At the PBEsol level, MgZn2V2O8 in C2/m shows a conventional cell volume of 285.4 Å³ and a number of atoms in the cell of 26.
At the AM05 level, NiCoGe2Si2 in R3m shows a conventional cell volume (hexagonal axes, 18 atoms) of 246.5 Å³ and a volume per atom of 13.70 Å³.
According to r²SCAN, TiRh2Zn in Fm-3m has a conventional cell volume of 220.9 Å³ and a number of formula units Z of 4.
At the SevenNet-l3i5 (machine-learned potential) level, Ta2IrO6 in P-3m1 shows a conventional cell volume of 96.46 Å³, a number of formula units Z of 1 and a volume per atom of 10.72 Å³.
According to r²SCAN, rock-salt AlP in Fm-3m has a conventional cell volume (Z = 4) of 128.2 Å³.
At the r²SCAN level, Rb2TiCl6 in P-3m1 shows a conventional cell volume (9 atoms) of 247.1 Å³.
At the PBEsol level, GaSeTe in P1 shows a conventional cell volume of 158.2 Å³, a number of atoms in the cell of 6 and a volume per atom of 26.37 Å³.
At the PBE level, GeSi5P2N6 in Pm shows a conventional cell volume of 189.7 Å³, a number of formula units Z of 1 and a volume per atom of 13.55 Å³.
According to PBEsol, NbMoO5 in Pmma has a conventional cell volume of 171.6 Å³ and a number of formula units Z of 2.
According to r²SCAN, Mg14CrGa in P-6m2 has a conventional cell volume of 343.0 Å³ and a number of atoms in the cell of 16.
At the PET-OMat-S (machine-learned potential) level, CuGa4 in P3121 shows a conventional cell volume (Z = 3) of 263.0 Å³ and a volume per atom of 17.54 Å³.
At the r²SCAN level, Na2Li2CaP2 in R-3m shows a conventional cell volume (hexagonal axes) of 409.3 Å³, a number of atoms in the cell of 21 and a volume per atom of 19.49 Å³.
According to r²SCAN, Ta24Os5Au3 in C222 has a conventional cell volume of 1105 Å³, a number of formula units Z of 2 and a volume per atom of 17.26 Å³.
At the HSE06 level, ScZr4In in Cmmm shows a conventional cell volume (12 atoms) of 278.7 Å³ and a volume per atom of 23.23 Å³.
At the CHGNet 0.3.0 (machine-learned potential) level, NbAs in I41md shows a conventional cell volume (Z = 4) of 142.9 Å³.
According to r2SCAN+U+rVV10, FeCl2 in P-3m1 has a conventional cell volume (6 atoms) of 129.4 Å³.
According to TM, SrPt3B in P4mm has a conventional cell volume of 81.23 Å³ and a number of atoms in the cell of 5.
According to r²SCAN, tetragonal Mg2TiO4 has a conventional cell volume (28 atoms) of 300.2 Å³.
At the MACE-MPA-0 (machine-learned potential) level, Mg2Y3Li in P4/mmm shows a conventional cell volume of 162.0 Å³ and a number of formula units Z of 1.
According to r2SCAN+rVV10, K2Cr2SiSe6 in C2/m has a conventional cell volume of 534.2 Å³, a number of atoms in the cell of 22 and a volume per atom of 24.28 Å³.
According to r²SCAN, B2 BePd in Pm-3m has a conventional cell volume (2 atoms) of 22.30 Å³.
According to r2SCAN+rVV10, Na2MgSnS4 in P2/m has a conventional cell volume (8 atoms) of 159.8 Å³.
According to revTPSS, NiAs-type PtSn in P63/mmc has a conventional cell volume (Z = 2) of 79.65 Å³.
At the r²SCAN level, TbCo2Ni3 in Cmmm shows a conventional cell volume of 162.8 Å³ and a number of atoms in the cell of 12.
At the r²SCAN level, Fe2Si in P-3m1 (remark: doubtful) shows a conventional cell volume of 63.62 Å³ and a number of formula units Z of 2.
At the r2SCAN+rVV10 level, AuSbTe4 in P2/m shows a conventional cell volume (Z = 1) of 185.3 Å³.
At the LDA level, PdTl2F6 in Fm-3m shows a conventional cell volume of 555.6 Å³, a number of formula units Z of 4 and a volume per atom of 15.43 Å³.
According to revPBE, CaPbTi2O6 in P4/mmm has a conventional cell volume (Z = 1) of 123.4 Å³.
According to r²SCAN, Ta2Nb5 in I4/mmm has a conventional cell volume of 252.2 Å³ and a number of formula units Z of 2.
According to SevenNet-l3i5 (machine-learned potential), ZnIn2GeO6 in R-3 has a conventional cell volume (hexagonal axes) of 349.2 Å³, a number of formula units Z of 3 and a volume per atom of 11.64 Å³.
At the HISS+SOC level, La3AgAl3Ge2 in P-62m shows a conventional cell volume (Z = 1) of 209.0 Å³.
According to r²SCAN, NdMnPt3B in P6/mmm has a conventional cell volume of 196.4 Å³ and a number of formula units Z of 2.